At the r²SCAN+rVV10 level, Hf2 Te3 (space group C2/m, no. 12) shows a hull distance of 48 meV/atom, an atomisation energy per atom of 5.05 eV per atom, a density of states at the Fermi level of 0.39 per eV per atom, an unrenormalized Sommerfeld coefficient γ_0 of 4.60 mJ/(mol K²), a calculated density of 8.95 g cm⁻³ and a formation energy with SOC of -0.864 eV per atom.
According to PBEsol+DMFT, Co1 Ga1 Ru1 V1 (space group F-43m, no. 216) has a Sommerfeld coefficient γ of 28.828 mJ/(mol K²).
According to DFT (r2SCAN), Co2 Ti1 V1 (space group P4/mmm, no. 123) has a hull distance of 12 meV/atom, an atomisation energy per atom of 4.97 eV per atom, a density of states at the Fermi level of 0.76 per eV per atom, an unrenormalized Sommerfeld coefficient γ_0 of 7.12 mJ/(mol K²) and a calculated density of 7.09 g cm⁻³.
At the DFT (r2SCAN) level, Al3 Pd4 Sr2 (space group Cmce, no. 64) shows a hull distance of 62 meV/atom, an atomisation energy per atom of 4.16 eV per atom, a density of states at the Fermi level of 0.42 per eV per atom, an unrenormalized Sommerfeld coefficient γ_0 of 8.91 mJ/(mol K²) and a calculated density of 6.49 g cm⁻³.
At the PBEsol+DMFT level, Cr12 Si1 Sn3 (space group Fm-3, no. 202) shows a Sommerfeld coefficient γ of 35.68 mJ/(mol K²).
At the DFT (r2SCAN) level, Bi2 Pd2 Pt1 (space group R-3m, no. 166) shows a hull distance of 63 meV/atom, an atomisation energy per atom of 3.90 eV per atom, a density of states at the Fermi level of 0.42 per eV per atom, an unrenormalized Sommerfeld coefficient γ_0 of 5.00 mJ/(mol K²), a calculated density of 12.91 g cm⁻³ and a formation energy with SOC of -0.118 eV per atom.
At the DFT (r2SCAN) level, Mo3 Ti1 (space group P4/mmm, no. 123) shows a lowest Γ-point phonon frequency excluding acoustic modes (imaginary reported as negative) of 188.0 cm⁻¹, a mean linear thermal expansivity at 300 K of 6.148 ×10⁻⁶ K⁻¹, a CTE perpendicular to c at 300 K of 6.085 ×10⁻⁶ K⁻¹, an α_c at 300 K of 6.274 ×10⁻⁶ K⁻¹, a thermodynamic Grüneisen parameter γ_th at 300 K of 1.700 and a heat capacity at 300 K under constant pressure of 95.08 J/(mol K).
At the DFT (r2SCAN) level, SrCu3Sn4O12 (space group Im-3) shows a constant-volume heat capacity (Cv, 50 K) of 48 J/(mol K), a constant-volume heat capacity (Cv, 100 K) of 156 J/(mol K), a constant-volume heat capacity (Cv, 200 K) of 308 J/(mol K), a constant-volume heat capacity (Cv, 298 K) of 386 J/(mol K), a constant-volume heat capacity (Cv, 600 K) of 464 J/(mol K) and a constant-volume heat capacity (Cv, 1000 K) of 486 J/(mol K).
According to r²SCAN+rVV10, K7OI4 (space group C2/m) has a hull distance of 56 meV/atom, an atomisation energy per atom of 2.66 eV per atom, a density of states at the Fermi level of 0.14 per eV per atom, an unrenormalized Sommerfeld coefficient γ_0 of 4.0 mJ/(mol K²), a calculated density of 2.64 g cm⁻³ and a formation energy with SOC of -1.389 eV per atom.
At the DFT (PBEsol) level, Al1 Ba2 Bi1 O6 (space group Fm-3m, no. 225) shows a mean linear thermal expansivity at 300 K of 12.65 ×10⁻⁶ K⁻¹, a thermodynamic Grüneisen parameter γ_th at 300 K of 2.043, a heat capacity at 300 K under constant pressure of 214.3 J/(mol K) and a S(298.15 K) of 241.7 J/(mol K).
At the r²SCAN+rVV10 level, a-Zn0.58Sn0.42O1.42 (remark: a learned potential made the glass) shows a vibrational entropy at 300 K of 2.59 k_B per atom and a zero-point energy per atom of 63.1 meV/atom.
According to DFT (r2SCAN), Co3 Fe2 Ge1 (space group P-3m1, no. 164) has a S_vib(50 K) of 5.4 J/(mol K), a S_vib(100 K) of 34.8 J/(mol K), a S_vib(200 K) of 103.2 J/(mol K), a S_vib(298 K) of 154.8 J/(mol K), a S_vib(600 K) of 254.4 J/(mol K) and a S_vib(1000 K) of 329.4 J/(mol K).
According to r²SCAN+DMFT at 600 K with a fixed double counting, C4 Hf1 Ti3 (space group Pm-3m, no. 221) has a magnetic-ion contribution to the states at the poorer edge of the DMFT gap (0 if there is no gap or a wide band sets it) of 0.00 % and an electronic heat capacity coefficient by DMFT of 2.296 mJ/(mol K²).
At the PBEsol+DMFT level, Lu3NiGa2Zn3 (space group P-62m) shows a Sommerfeld coefficient γ of 14.130 mJ/(mol K²).
At the DFT (r2SCAN) level, Ca1 Cu4 In1 (space group F-43m, no. 216) shows a hull distance of 22 meV/atom, an atomisation energy per atom of 3.53 eV per atom, a density of states at the Fermi level of 0.45 per eV per atom, an unrenormalized Sommerfeld coefficient γ_0 of 6.30 mJ/(mol K²) and a calculated density of 7.32 g cm⁻³.
According to DFT (r2SCAN), Al1 Ni7 P2 (space group I4/mmm, no. 139) has a hull distance of 9 meV/atom, an atomisation energy per atom of 4.82 eV per atom, a density of states at the Fermi level of 0.47 per eV per atom, an unrenormalized Sommerfeld coefficient γ_0 of 11.1 mJ/(mol K²) and a calculated density of 7.30 g cm⁻³.